| compound | space group | system | method | (0/+1) donor level above the valence band [eV] | (-2/0) transition level above the valence band [eV] |
|---|---|---|---|---|---|
| MgO | Fm-3m | N on O's site next to interstitial H | PBE0 | 1.16 | 6.67 |